Calculated properties

V6GaSi (space group No. 200) by r²SCAN -> bare Drude plasma energy 3.51 eV, lowest plasmon energy 19.69 eV, solar absorptance of an opaque sample 37 %, daylight transmittance of a 10 nm film 15 %, average imaginary part of the interband relative permittivity (800–2500 nm) 46
Ba3(AsO4)2 (tribarium diarsenate) (space group No. 166), N_O, site 18h at 0.16 0.84 0.57 by r²SCAN with HSE06 band edges -> spectral width of the emission at T = 300 K (e⁻ capture, initial q = 0) 0.65 eV
CsH3P2O7·H2O (space group No. 2) by r²SCAN -> static dielectric constant ε0 6.1
AgCuGeSe3 (space group Cc) by r²SCAN + spin-orbit coupling (remark: The undoped crystal's own electrons and holes change the coefficient by 10 μV/K or more up to 10¹⁹ per cm³ at 300 K, up to 10²⁰ at 600 K and up to 10²⁰ at 900 K, and the second set's often at heavier doping and lower temperature too. Those values, of which some even have their sign reversed, hang on the gap, and on giving electrons and holes the same relaxation time. r2SCAN usually makes a gap too narrow. HSE06 gives these bands a gap of 0.41 eV) -> undoped Seebeck coefficient along the third-best conducting direction at 300 K -137 uV/K, undoped Seebeck coefficient along the third-best conducting direction at 600 K -88 uV/K, undoped Seebeck coefficient along the third-best conducting direction at 900 K -64 uV/K
SnS (stannous sulfide) (space group No. 2) by r²SCAN + spin-orbit coupling (remark: The undoped crystal's own electrons and holes change the coefficient by 10 μV/K or more up to 10¹⁸ per cm³ at 900 K, and the second set's often at heavier doping and lower temperature too. Those values hang on the gap, and on giving electrons and holes the same relaxation time. r2SCAN usually makes a gap too narrow. HSE06 gives these bands a gap of 0.99 eV) -> thermoelectric power of the undoped crystal at 600 K -168 uV/K, thermoelectric power of the undoped crystal at 900 K -168 uV/K
ordered Ba0.5Ca0.5Y2O4 (space group No. 216) by PBEsol (remark: without LO-TO splitting) -> ω_max(Γ) 576 1/cm
CrRhGeO6 (space group No. 102) by r²SCAN+U -> r.m.s. amplitude of thermal vibration of O along the c-axis at T = 298 K 0.058 Å, rms displacement of O perpendicular to c at 298 K 0.067 Å
Sr2CuO3 (space group Immm) by r²SCAN -> percent a-axis strain at 1% volumetric strain 0.47, percentage b-axis strain at 1% volumetric strain 0.28, per cent change in c-axis length for a unit-cell volume change of 1 per cent 0.25
Sn(SeO4)2 (space group C2/c) by r²SCAN+rVV10 -> r2SCAN Boltzmann-transport lattice thermal conductivity κl along the best-conducting direction at 300 K 3.60 W/(m·K)
Cd2GeAs4 (space group Pnma), holes by HSE06 + spin-orbit coupling -> 900 K Seebeck coefficient when doped to 1e+18 carriers per cubic centimeter 141 uV/K, 900 K Seebeck coefficient when doped to 1e+19 carriers per cubic centimeter 373 uV/K, 900 K Seebeck coefficient when doped to 1e+20 carriers per cubic centimeter 209 uV/K, 900 K Seebeck coefficient when doped to 1e+21 carriers per cubic centimeter 91 uV/K
Eu4LuSn3S12 (space group Pmc21) by r²SCAN -> dNN(Sn–S) 2.46 Å, dNN(Lu–S) 2.73 Å, dNN(Eu–S) 2.95 Å
K2MgGeTe4 (space group No. 121) by a photodiode's simulation (drift-diffusion, with HSE06's gap and carriers and r²SCAN's spectrum) -> product of 3 dB bandwidth and QE 0.00 GHz, QE at 940 nm 0.00 %
Y2Pt4ZnGa3 (space group P-4m2) by mBEEF (remark: doubtful: it includes the strain energy of another functional's geometry) -> formation energy from the elements -1.09 eV atom⁻¹
NiSnF6·6H2O (space group R-3) by HSE06 -> calculated minimum vertical gap between the valence and conduction bands 5.45 eV, calculated SOC-corrected band gap 5.33 eV
Hf4RhIr3 (space group I4/mmm) by r²SCAN -> plasma energy 4.88 eV, root mean square (RMS) electron velocity on the Fermi surface 5.09 ×10⁵ m/s, resistivity–mean free path product (ρλ) 11.1 ×10⁻¹⁶ Ω m², minimum plasma energy ħω_p 3.91 eV, highest plasma frequency ωp in any direction 5.29 eV, product of resistivity and electron mean free path along the most favourable axis 9.77 ×10⁻¹⁶ Ω m²
Al2GeTe (space group No. 122), Sn_Te by the study of a defect (r²SCAN+rVV10, against HSE06's band edges) -> E_f(defect) at EF = (EV + EC)/2 for the most favorable chemical potentials 1.32 eV